Al5P2As2Sb (space group C2), on the lattice of Ga5P2As2Sb; r2SCAN; shear modulus (Hill average) 44.94 GPa; Young's modulus (Hill average) 113.6 GPa; Poisson's ratio (Hill average) 0.265; longitudinal speed of sound in a polycrystal 6.407 km/s; transverse speed of sound in a polycrystal 3.626 km/s
Hf3SiO8 (space group Immm, No. 71); PET-OMAD-S (machine-learned potential); shear modulus (Hill average) 105.0 GPa; Young's modulus (Hill average) 272.1 GPa; highest zone-centre vibration of the computed cell 826.3 cm⁻¹; energy of mixing from SiO2 and HfO2 in the P42/mnm structure 98.94 meV/atom; Poisson's ratio (Hill average) 0.295; longitudinal speed of sound in a polycrystal 6.499 km/s
TiWMo2Si2Ge6 (space group Imm2); MACE-MPA-0 (machine-learned potential); shear modulus (Hill average) 117.9 GPa; Young's modulus (Hill average) 282.9 GPa; Poisson's ratio (Hill average) 0.200; longitudinal speed of sound in a polycrystal 6.106 km/s; transverse speed of sound in a polycrystal 3.740 km/s; elastic Debye temperature 498.1 K